Formula, Space group, Theory, DOS at the Fermi level [per eV per atom]
Tl4Br3F2, No. 12, r²SCAN+rVV10, 0.42